Simulation summary

crystal; functional; remark; ΦBn [eV]; ΦBp [eV]
NbCrN in contact with SiGe (110); r2SCAN with HSE06 band edges; this method failed its lab check; 0.61; 0.42